| compound | space group | theory | result |
|---|---|---|---|
| Ba4AgSbTe2 | P4/mmm | r2SCAN+rVV10 | conventional cell volume (8 atoms) 341.8 Å³ |
| B20 RhSn | - | DFT (r2SCAN) | unit cell volume 136.9 Å³; number of atoms in the cell 8; volume per atom 17.11 Å³ |
| strontium osmium oxide (SrOs2O6) | P-31m | DFT (r2SCAN) | unit-cell volume (Z = 1) 126.2 Å³; volume per atom 14.02 Å³ |
| magnesium copper oxide (MgCuO2) | Cm | DFT-PBE | volume of the unit cell 288.1 Å³; number of formula units Z 6 |